Computed values

| formula | space group | functional | Sc 3d orbital occupancy per atom | Sc 3d-band center vs. EF (occupied states) [eV] | Ni 3d orbital occupancy per atom | Ni 3d-band center vs. EF (occupied states) [eV] | Al 3p orbital occupancy per atom | Al 3p-band center vs. EF (occupied states) [eV] |
|---|---|---|---|---|---|---|---|---|
| Al₆Ni₆Sc | Immm | DFT-r2SCAN | 2.0 | -2.31 | 8.9 | -2.30 | 2.4 | -3.91 |